When HoRhSi (Pnma) is calculated with DFT-r2SCAN, the mean Bader basin volume V<sub>Bader</sub> of Ho is 15.3 Å3, the mean Bader basin volume V<sub>Bader</sub> of Rh is 20.7 Å3 and the mean Bader basin volume V<sub>Bader</sub> of Si is 16.9 Å3.